## tetragonal MgCuAs [P4/nmm, no. 129], small electron polaron
r2SCAN results
remark: no self-trapped carrier was found
EST: 0.00 eV

## tetragonal Li2BaSe2 [I4/mmm, no. 139]
r2SCAN results
volume: 23.1 Å³/atom

## triclinic RbMnO2 [P-1, no. 2]
r2SCAN+U results
electron density-of-states effective mass: 6.2 m_e
NC (300 K): 3.8e+20 per cm³
CB1–CB2 separation within the CBM spin channel: 0.00 eV
mh*: 37 m_e
density-of-states mass md* for holes: 15 m_e
valence-band effective DOS at 300 K: 1.5e+21 per cm³

## tetragonal Cu2HgSnTe4 [I-42m, no. 121], substitutional La impurity at the Hg site (La_Hg), at the allowed chemical potentials that minimize its formation energy
r2SCAN+rVV10 with HSE06 band edges results
formation energy in the +1 charge state with the Fermi level at the valence band maximum: 1.51 eV
formation energy in the 0 charge state with the Fermi level at the valence band maximum: 1.89 eV
formation energy in the -1 charge state with the Fermi level at the valence band maximum: 2.93 eV

## trigonal barium tetragermanate (BaGe4O9) [P321, no. 150], substitutional Al impurity at the Ge site (Al_Ge), Wyck. 1a, frac. coords. 0 0 0
HSE06 results
remark: The perfect crystal gains by a distortion that a defect or a carrier set off in another calculation, so it is probably unstable at 0 K, and these numbers are for the undistorted form
full width at half maximum of the emission band at 300 K for electron capture at charge 0: 0.75 eV

## orthorhombic CuPaSn2S5 [Cmc21, no. 36]
r2SCAN+rVV10 results
hull distance: 29 meV/atom
crystal binding energy relative to isolated atoms: 4.66 eV/atom
calculated density: 5.45 g/cm3
ΔHf (incl. SOC): -0.962 eV/atom

## tetragonal VNiPd14 [P4/mmm, no. 123]
r2SCAN+SOC results
V orbital magnetic moment (spin quantization axis along c): -0.006 μ_B
Ni orbital magnetic moment (spin quantization axis along c): 0.076 μ_B
local orbital moment on V for spin quantisation along the a axis: 0.008 μ_B
local orbital moment on Ni for spin quantisation along the a axis: 0.101 μ_B

## R-3c Al2O3(0001) on P-3m1 Mg3Sb2(10-11)
r2SCAN+rVV10 results
work of separation W_sep: 1.75 J m⁻²
minimum distance across the interface d_min: 2.00 angstrom
interfacial dipole energy: 0.49 eV